DFT results

An arsenic vacancy (V(As)) in MgCa2As2 [Cmc21] (lattice site 4a (0 0.18 0.75), growth environment most favourable for its incorporation) was studied in r2SCAN+rVV10 with HSE06 band edges, where its formation energy at the VBM for charge state +2 equals -0.38 eV, its formation energy at the VBM for charge state +1 equals -0.07 eV, its formation energy at the VBM for charge state 0 equals 1.60 eV, its formation energy at the VBM for charge state -1 equals 3.49 eV and its formation energy at the VBM for charge state -2 equals 6.00 eV.
Fluorine at the oxygen position (F(O)) in ZrHfO4 [P-4m2] (Wyckoff site 2g, x = 0, y = 0.5, z = 0.2, growth conditions minimizing the defect's E_form) was studied in r2SCAN with HSE06 band edges (remark: further charges may be stable), where its formation energy at the VBM for charge state +1 equals -4.59 eV.
Iron at the copper position (Fe(Cu)) in In2HgCu2S5 [Cm] (lattice site 2a (0 0 0), growth environment most favourable for its incorporation) was studied in r2SCAN with HSE06 band edges (remark: further charges may be stable), where its formation energy at the VBM for charge state +2 equals 0.05 eV and its formation energy at the VBM for charge state +1 equals 0.09 eV.
In on Ge's site in NbRhGe [F-43m] (in the growth that favours it most) was studied in r2SCAN with HSE06 band edges, where its formation energy at the VBM for charge state 0 equals 1.54 eV and its formation energy at the VBM for charge state -1 equals 1.55 eV.
A barium self-interstitial (Ba(i)) in AlBa3F9 [Pnma] (in the growth limit that most favours this defect) was studied in r2SCAN with HSE06 band edges, where its formation energy at the VBM for charge state +2 equals -8.61 eV.
Magnesium at the lanthanum position (Mg(La)) in Ta3LaO9 [Pnma] (in the growth limit that most favours this defect) was studied in r2SCAN with HSE06 band edges (remark: further charges may be stable), where its formation energy at the VBM for charge state +1 equals 2.38 eV and its formation energy at the VBM for charge state -1 equals 3.71 eV.
Aluminum at the silicon position (Al(Si)) in monoclinic Cu2SiS3 (in the growth limit that most favours this defect) was studied in r2SCAN with HSE06 band edges, where its formation energy at the VBM for charge state 0 equals 1.01 eV and its formation energy at the VBM for charge state -1 equals 1.19 eV.
Chlorine at the oxygen position (Cl(O)) in Ta3La2O8S2 [Pnnm] (Wyckoff position 8h (0.06, 0.4, 0.26), at the chemical potential limit most favourable to the defect) was studied in r2SCAN with HSE06 band edges (remark: further charges may be stable), where its formation energy at the VBM for charge state +1 equals 1.44 eV, its formation energy at the VBM for charge state 0 equals 2.49 eV and its formation energy at the VBM for charge state -1 equals 4.68 eV.
Cl on O's site in RbTmP4O12 [P21/c] (site 4e at 0.16 0.71 0.1, in the growth that favours it most) was studied in r2SCAN with HSE06 band edges, where its formation energy at the VBM for charge state +1 equals -2.17 eV, its formation energy at the VBM for charge state 0 equals 2.41 eV and its formation energy at the VBM for charge state -1 equals 6.46 eV.
O on F's site in matlockite-type SrClF [P4/nmm] (in the growth that favours it most) was studied in r2SCAN with HSE06 band edges, where its formation energy at the VBM for charge state +2 equals -0.93 eV, its formation energy at the VBM for charge state +1 equals -0.60 eV, its formation energy at the VBM for charge state 0 equals 1.28 eV and its formation energy at the VBM for charge state -1 equals 3.83 eV.
A nitrogen self-interstitial (N(i)) in Ba3NF3 [P21/m] (in equilibrium with the competing phases the host would decompose into) was studied in r2SCAN with HSE06 band edges, where its formation energy at the VBM for charge state 0 equals 0.41 eV and its formation energy at the VBM for charge state -1 equals 2.18 eV.
A boron vacancy (V(B)) in CaB2C2 [I4/mcm] (in the growth limit that most favours this defect) was studied in r2SCAN with HSE06 band edges (remark: further charges may be stable), where its formation energy at the VBM for charge state +3 equals 1.63 eV, its formation energy at the VBM for charge state +2 equals 2.28 eV, its formation energy at the VBM for charge state +1 equals 2.62 eV and its formation energy at the VBM for charge state 0 equals 3.59 eV.